[r²SCAN] Ba3PdIn in C2/m: avg. Bader vol. (Ba) = 37.4 Å³, avg. Bader vol. (Pd) = 34.8 Å³, avg. Bader vol. (In) = 56.6 Å³